Sn$_{4}$RhNi (space group I4/mcm) by r²SCAN => energy above the convex hull 109 meV atom⁻¹, cohesive energy 4.02 eV atom⁻¹, density of states at the Fermi level 0.37 per eV per atom, γ$_{bare}$ 5.28 mJ/(mol K²), density ρ 9.01 g/cc, heat of formation with spin-orbit effects included -0.162 eV atom⁻¹
K6BiF12 (space group R-3) by r²SCAN => energy above the convex hull 106 meV atom⁻¹, cohesive energy 3.44 eV atom⁻¹, density of states at the Fermi level 0.64 per eV per atom, γ$_{bare}$ 28.7 mJ/(mol K²), density ρ 2.79 g/cc, heat of formation with spin-orbit effects included -2.470 eV atom⁻¹
NbS$_{2}$ (space group R3m) by PBEsol+DMFT => electronic specific heat coefficient 5.118 mJ/(mol K²); vs experiment: NbS2 (phase not stated): Sommerfeld coefficient 10.71 mJ/(mol K²)
Sn$_{3}$NiHf$_{5}$ (space group P6$_{3}$/mcm) by r²SCAN => energy above the convex hull 42 meV atom⁻¹, cohesive energy 5.59 eV atom⁻¹, density of states at the Fermi level 0.79 per eV per atom, γ$_{bare}$ 16.74 mJ/(mol K²), density ρ 11.89 g/cc, heat of formation with spin-orbit effects included -0.457 eV atom⁻¹
MnNi14Cu (space group P4/mmm) by r²SCAN => energy above the convex hull 24 meV atom⁻¹, cohesive energy 4.54 eV atom⁻¹, density of states at the Fermi level 1.00 per eV per atom, γ$_{bare}$ 37.8 mJ/(mol K²), density ρ 9.09 g/cc
BiCuSr (space group P6$_{3}$/mmc) by r²SCAN+rVV10 => heat capacity at 50 K and constant volume 39.9 J/(mol K), heat capacity at 100 K and constant volume 61.8 J/(mol K), heat capacity at 200 K and constant volume 71.1 J/(mol K), heat capacity at 298 K and constant volume 73.2 J/(mol K), heat capacity at 600 K and constant volume 74.4 J/(mol K), heat capacity at 1000 K and constant volume 74.7 J/(mol K)
Bi$_{3}$Mg$_{2}$La (space group Pmc2$_{1}$) by r²SCAN+rVV10 => energy above the convex hull 99 meV atom⁻¹, cohesive energy 3.10 eV atom⁻¹, density of states at the Fermi level 0.11 per eV per atom, γ$_{bare}$ 1.56 mJ/(mol K²), density ρ 7.50 g/cc, heat of formation with spin-orbit effects included -0.512 eV atom⁻¹
IrEuGe$_{2}$ (space group Cmcm) by r²SCAN => energy above the convex hull 0.0 meV atom⁻¹, cohesive energy 4.99 eV atom⁻¹, density of states at the Fermi level 0.73 per eV per atom, γ$_{bare}$ 6.88 mJ/(mol K²), density ρ 9.91 g/cc, heat of formation with spin-orbit effects included -0.727 eV atom⁻¹
LiNH$_{11}$B$_{3}$ (space group Cc) by r²SCAN+rVV10 => heat capacity at 50 K and constant volume 37 J/(mol K), heat capacity at 100 K and constant volume 70 J/(mol K), heat capacity at 200 K and constant volume 117 J/(mol K), heat capacity at 298 K and constant volume 155 J/(mol K), heat capacity at 600 K and constant volume 242 J/(mol K), heat capacity at 1000 K and constant volume 306 J/(mol K)
GdPdZn (space group P-62m) by r²SCAN => energy above the convex hull 10 meV atom⁻¹, cohesive energy 3.91 eV atom⁻¹, density of states at the Fermi level 0.64 per eV per atom, γ$_{bare}$ 4.53 mJ/(mol K²), density ρ 9.17 g/cc
Ti$_{0.68}$Bi$_{0.32}$O$_{1.84}$ glass by r²SCAN+rVV10 (remark: a learned potential made the glass) => vibrational entropy at 300 K 2.50 k_B per atom, zero-point energy (ZPE) 66.9 meV atom⁻¹
Sr2PdCuSb2 (space group P-6m2) by r²SCAN+rVV10 => energy above the convex hull 0.0 meV atom⁻¹, cohesive energy 3.93 eV atom⁻¹, density of states at the Fermi level 0.24 per eV per atom, γ$_{bare}$ 3.36 mJ/(mol K²), density ρ 6.17 g/cc, heat of formation with spin-orbit effects included -0.920 eV atom⁻¹
GaInMgY (space group Pmmm) by r²SCAN => energy above the convex hull 58 meV atom⁻¹, cohesive energy 3.26 eV atom⁻¹, density of states at the Fermi level 0.29 per eV per atom, γ$_{bare}$ 2.72 mJ/(mol K²), density ρ 5.59 g/cc
GaCuPtCo (space group F$\bar{4}$3m) by r²SCAN => energy above the convex hull 78 meV atom⁻¹, cohesive energy 4.56 eV atom⁻¹, density of states at the Fermi level 0.32 per eV per atom, γ$_{bare}$ 3.04 mJ/(mol K²), density ρ 12.29 g/cc, heat of formation with spin-orbit effects included -0.264 eV atom⁻¹
NbPd2Pt (space group Pmmn) by r²SCAN => energy above the convex hull 6 meV atom⁻¹, cohesive energy 5.63 eV atom⁻¹, density of states at the Fermi level 0.54 per eV per atom, γ$_{bare}$ 5.12 mJ/(mol K²), density ρ 13.47 g/cc, heat of formation with spin-orbit effects included -0.548 eV atom⁻¹
CuAuCo$_{2}$N (space group P4/mmm) by PBEsol+DMFT (remark: not the ground state) => electronic specific heat coefficient 86.60 mJ/(mol K²)